DFT results

Compound & Space group & Theory & Result \\
\hline
PuS2Cl2 & C2/m, No. 12 & r²SCAN+rVV10 & mean Bader charge (Pu) 2.05 e; mean Bader charge (S) -0.38 e; mean Bader charge (Cl) -0.64 e \\
Y2O3 & Pbca, No. 61 & r²SCAN & mean Bader charge (Y) 2.21 e; mean Bader charge (O) -1.47 e \\
La7AsBr12 & R-3, No. 148 & r²SCAN+rVV10 & mean Bader charge (La) 1.61 e; mean Bader charge (As) -2.19 e; mean Bader charge (Br) -0.76 e \\
PtZnGa2 & Cmcm, No. 63 & r²SCAN & mean Bader charge (Pt) -1.32 e; mean Bader charge (Zn) 0.50 e; mean Bader charge (Ga) 0.41 e \\
V4Cr2Al3C3 & C2/c, No. 15 & r²SCAN & mean Bader charge (V) 1.06 e; mean Bader charge (Cr) 0.56 e; mean Bader charge (Al) -0.11 e; mean Bader charge (C) -1.69 e \\
Li3NpPu2Te6 & C2/m, No. 12 & r²SCAN+rVV10 & mean Bader charge (Li) 0.91 e; mean Bader charge (Np) 1.66 e; mean Bader charge (Pu) 1.59 e; mean Bader charge (Te) -1.26 e \\
TiTaNb3 & C2/m, No. 12 & r²SCAN & mean Bader charge (Ti) 0.96 e; mean Bader charge (Ta) -0.36 e; mean Bader charge (Nb) -0.20 e \\
BaAuSn2 & Cmcm, No. 63 & r²SCAN & mean Bader charge (Ba) 1.29 e; mean Bader charge (Au) -1.08 e; mean Bader charge (Sn) -0.11 e \\